crystal  space group  functional  result  measured
copper rhodium oxide (CuRh3O6)  R3, No. 146  r2SCAN+U  energy above the ground-state hull 75 meV/atom; electronic DOS g(E_F) 0.19 per eV per atom; band-structure Sommerfeld coefficient γ_band 4.4 mJ/(mol K²); crystallographic density D_x 7.50 g cm⁻³  -
Sc3Cu2Au  P4/mmm  DFT-r2SCAN  energy above the ground-state hull 15 meV/atom; energy of cohesion 4.35 eV/atom; electronic DOS g(E_F) 0.62 per eV per atom; band-structure Sommerfeld coefficient γ_band 8.76 mJ/(mol K²); crystallographic density D_x 7.15 g cm⁻³; formation energy with SOC -0.478 eV/atom  -
CrMnIrAl  F-43m  DFT-r2SCAN  energy above the ground-state hull 0.0 meV/atom; energy of cohesion 4.91 eV/atom; electronic DOS g(E_F) 0.42 per eV per atom; band-structure Sommerfeld coefficient γ_band 4.00 mJ/(mol K²); crystallographic density D_x 9.87 g cm⁻³; formation energy with SOC -0.549 eV/atom  -
intermetallic Ca8InGa2  Immm, No. 71  DFT-r2SCAN  energy above the ground-state hull 71 meV/atom; energy of cohesion 2.55 eV/atom; electronic DOS g(E_F) 0.30 per eV per atom; band-structure Sommerfeld coefficient γ_band 7.8 mJ/(mol K²); crystallographic density D_x 2.81 g cm⁻³  -
Au6Zn2Ge  C2/m  DFT-r2SCAN  energy above the ground-state hull 90 meV/atom; energy of cohesion 3.08 eV/atom; electronic DOS g(E_F) 0.27 per eV per atom; band-structure Sommerfeld coefficient γ_band 5.76 mJ/(mol K²); crystallographic density D_x 14.94 g cm⁻³; formation energy with SOC -0.046 eV/atom  -
TiMnCoGa  F-43m  DFT-r2SCAN  energy above the ground-state hull 100 meV/atom; energy of cohesion 4.18 eV/atom; electronic DOS g(E_F) 0.81 per eV per atom; band-structure Sommerfeld coefficient γ_band 7.64 mJ/(mol K²); crystallographic density D_x 7.12 g cm⁻³  -
intermetallic MgZrAu6  C2/m, No. 12  DFT-r2SCAN  energy above the ground-state hull 32 meV/atom; energy of cohesion 3.94 eV/atom; electronic DOS g(E_F) 0.32 per eV per atom; band-structure Sommerfeld coefficient γ_band 6.08 mJ/(mol K²); crystallographic density D_x 15.11 g cm⁻³; formation energy with SOC -0.469 eV/atom  -
intermetallic CaMgAg2  P4/mmm, No. 123  DFT-r2SCAN  energy above the ground-state hull 32 meV/atom; energy of cohesion 2.61 eV/atom; electronic DOS g(E_F) 0.40 per eV per atom; band-structure Sommerfeld coefficient γ_band 3.80 mJ/(mol K²); crystallographic density D_x 5.40 g cm⁻³  -
intermetallic Sr5Cu3  I4/mcm, No. 140  DFT-r2SCAN  energy above the ground-state hull 80 meV/atom; energy of cohesion 2.56 eV/atom; electronic DOS g(E_F) 0.54 per eV per atom; band-structure Sommerfeld coefficient γ_band 10.16 mJ/(mol K²); crystallographic density D_x 3.95 g cm⁻³  -
calcium gold arsenide (CaAu4As)  F-43m, No. 216  DFT-r2SCAN  energy above the ground-state hull 166 meV/atom; energy of cohesion 3.44 eV/atom; electronic DOS g(E_F) 0.40 per eV per atom; band-structure Sommerfeld coefficient γ_band 5.70 mJ/(mol K²); crystallographic density D_x 12.4 g cm⁻³; formation energy with SOC -0.334 eV/atom  -
Sn4Te3S  R-3m  r2SCAN+rVV10  energy above the ground-state hull 38 meV/atom; energy of cohesion 3.36 eV/atom; electronic DOS g(E_F) 0.005 per eV per atom; band-structure Sommerfeld coefficient γ_band 0.088 mJ/(mol K²); crystallographic density D_x 6.24 g cm⁻³; formation energy with SOC -0.293 eV/atom  -
intermetallic TiInBi  Fddd, No. 70  DFT-r2SCAN  energy above the ground-state hull 91 meV/atom; energy of cohesion 3.25 eV/atom; electronic DOS g(E_F) 0.67 per eV per atom; band-structure Sommerfeld coefficient γ_band 4.74 mJ/(mol K²); crystallographic density D_x 8.64 g cm⁻³; formation energy with SOC -0.102 eV/atom  -
intermetallic Cu13Zn3  P-6m2, No. 187  DFT-r2SCAN  energy above the ground-state hull 2 meV/atom; energy of cohesion 3.49 eV/atom; electronic DOS g(E_F) 0.26 per eV per atom; band-structure Sommerfeld coefficient γ_band 9.9 mJ/(mol K²); crystallographic density D_x 9.00 g cm⁻³  -
Ba2Mg5Zn5  Pmmm  DFT-r2SCAN  energy above the ground-state hull 24 meV/atom; energy of cohesion 1.81 eV/atom; electronic DOS g(E_F) 0.55 per eV per atom; band-structure Sommerfeld coefficient γ_band 15.6 mJ/(mol K²); crystallographic density D_x 4.16 g cm⁻³  -
yttrium nickel indium silicide (Y2Ni4InSi3)  P-4m2, No. 115  DFT-r2SCAN  energy above the ground-state hull 64 meV/atom; energy of cohesion 5.04 eV/atom; electronic DOS g(E_F) 0.51 per eV per atom; band-structure Sommerfeld coefficient γ_band 12.0 mJ/(mol K²); crystallographic density D_x 6.45 g cm⁻³  -
Sc4Ta2Ge3C3  C2/c  DFT-r2SCAN  energy above the ground-state hull 65 meV/atom; energy of cohesion 6.34 eV/atom; electronic DOS g(E_F) 0.32 per eV per atom; band-structure Sommerfeld coefficient γ_band 9.1 mJ/(mol K²); crystallographic density D_x 7.08 g cm⁻³; formation energy with SOC -0.796 eV/atom  -
vanadium chromium silicide (V4CrSi3)  I4/mcm, No. 140  DFT-r2SCAN  energy above the ground-state hull 0.0 meV/atom; energy of cohesion 5.08 eV/atom; electronic DOS g(E_F) 0.63 per eV per atom; band-structure Sommerfeld coefficient γ_band 11.84 mJ/(mol K²); crystallographic density D_x 5.57 g cm⁻³  -
MnAl6  Cmcm  DFT-r2SCAN  energy above the ground-state hull 16 meV/atom; energy of cohesion 3.66 eV/atom; electronic DOS g(E_F) 0.30 per eV per atom; band-structure Sommerfeld coefficient γ_band 4.90 mJ/(mol K²); crystallographic density D_x 3.39 g cm⁻³  density 3.307 g/cm³ (X-ray)
Ti7P2S2  Imm2, No. 44  DFT-r2SCAN  energy above the ground-state hull 68 meV/atom; energy of cohesion 5.33 eV/atom; electronic DOS g(E_F) 0.54 per eV per atom; band-structure Sommerfeld coefficient γ_band 14.0 mJ/(mol K²); crystallographic density D_x 4.75 g cm⁻³  -
YRhBC  P4/nmm, No. 129  DFT-r2SCAN  energy above the ground-state hull 33 meV/atom; energy of cohesion 6.47 eV/atom; electronic DOS g(E_F) 0.36 per eV per atom; band-structure Sommerfeld coefficient γ_band 3.36 mJ/(mol K²); crystallographic density D_x 6.73 g cm⁻³  -
intermetallic Ti2Ir3Sn2  R3m, No. 160  DFT-r2SCAN  energy above the ground-state hull 44 meV/atom; energy of cohesion 5.98 eV/atom; electronic DOS g(E_F) 0.73 per eV per atom; band-structure Sommerfeld coefficient γ_band 11.97 mJ/(mol K²); crystallographic density D_x 12.44 g cm⁻³; formation energy with SOC -0.640 eV/atom  -
rhodium titanium ruthenium oxide (RhTiRuO6)  P-31c, No. 163  DFT-r2SCAN  energy above the ground-state hull 76 meV/atom; energy of cohesion 5.49 eV/atom; electronic DOS g(E_F) 0.02 per eV per atom; band-structure Sommerfeld coefficient γ_band 0.45 mJ/(mol K²); crystallographic density D_x 6.29 g cm⁻³  -
LaIrP  P213  DFT-r2SCAN  energy above the ground-state hull 0.0 meV/atom; energy of cohesion 6.17 eV/atom; electronic DOS g(E_F) 0.43 per eV per atom; band-structure Sommerfeld coefficient γ_band 3.03 mJ/(mol K²); crystallographic density D_x 9.57 g cm⁻³; formation energy with SOC -1.350 eV/atom  -
sodium palladium silicide (NaPd3Si2)  Imm2, No. 44  DFT-r2SCAN  energy above the ground-state hull 0.0 meV/atom; energy of cohesion 4.42 eV/atom; electronic DOS g(E_F) 0.20 per eV per atom; band-structure Sommerfeld coefficient γ_band 2.88 mJ/(mol K²); crystallographic density D_x 6.75 g cm⁻³  density 6.68 g/cm³ (orthorhombic, directly measured, not X-ray density)
intermetallic Sc4Rh2AgIn  R-3m, No. 166  DFT-r2SCAN  energy above the ground-state hull 95 meV/atom; energy of cohesion 4.69 eV/atom; electronic DOS g(E_F) 0.54 per eV per atom; band-structure Sommerfeld coefficient γ_band 10.24 mJ/(mol K²); crystallographic density D_x 6.74 g cm⁻³  -
intermetallic Sr3Au2Al4  C2/m, No. 12  DFT-r2SCAN  energy above the ground-state hull 39 meV/atom; energy of cohesion 3.47 eV/atom; electronic DOS g(E_F) 0.48 per eV per atom; band-structure Sommerfeld coefficient γ_band 10.26 mJ/(mol K²); crystallographic density D_x 5.40 g cm⁻³; formation energy with SOC -0.534 eV/atom  -
ZrIrPdCu  Pmmm  DFT-r2SCAN  energy above the ground-state hull 43 meV/atom; energy of cohesion 5.82 eV/atom; electronic DOS g(E_F) 0.19 per eV per atom; band-structure Sommerfeld coefficient γ_band 1.84 mJ/(mol K²); crystallographic density D_x 12.37 g cm⁻³; formation energy with SOC -0.609 eV/atom  -
intermetallic HfZr  P-6m2, No. 187  DFT-r2SCAN  energy above the ground-state hull 31 meV/atom; energy of cohesion 6.02 eV/atom; electronic DOS g(E_F) 0.68 per eV per atom; band-structure Sommerfeld coefficient γ_band 3.20 mJ/(mol K²); crystallographic density D_x 9.77 g cm⁻³; formation energy with SOC 0.006 eV/atom  -
intermetallic Mg4Au3Ga  P4/mmm, No. 123  DFT-r2SCAN  energy above the ground-state hull 24 meV/atom; energy of cohesion 2.98 eV/atom; electronic DOS g(E_F) 0.29 per eV per atom; band-structure Sommerfeld coefficient γ_band 5.52 mJ/(mol K²); crystallographic density D_x 8.86 g cm⁻³; formation energy with SOC -0.498 eV/atom  -
calcium indium germanide (Ca4InGe4)  C2/c, No. 15  DFT-r2SCAN  energy above the ground-state hull 5 meV/atom; energy of cohesion 3.61 eV/atom; electronic DOS g(E_F) 0.24 per eV per atom; band-structure Sommerfeld coefficient γ_band 5.04 mJ/(mol K²); crystallographic density D_x 4.26 g cm⁻³  -
intermetallic SrPdZn2Sn  Imm2, No. 44  DFT-r2SCAN  energy above the ground-state hull 134 meV/atom; energy of cohesion 2.90 eV/atom; electronic DOS g(E_F) 0.37 per eV per atom; band-structure Sommerfeld coefficient γ_band 4.30 mJ/(mol K²); crystallographic density D_x 6.70 g cm⁻³; formation energy with SOC -0.474 eV/atom  -
yttrium zinc nitride (Y4ZnN3)  P63/mmc, No. 194  DFT-r2SCAN  energy above the ground-state hull 97 meV/atom; energy of cohesion 5.51 eV/atom; electronic DOS g(E_F) 0.28 per eV per atom; band-structure Sommerfeld coefficient γ_band 5.28 mJ/(mol K²); crystallographic density D_x 5.60 g cm⁻³  -